DFT results

HSE03 run on pyrochlore-type Sc₂Si₂O₇, sheared by +6.75% between the [001] and [110] axes finished: computed band gap = 5.12 eV
HSE06 run on Lu₂NiZnO₆ in C2/m, monoclinic (remark: doubtful: it includes the strain energy of another functional's geometry) finished: energy of formation = -2.29 eV/atom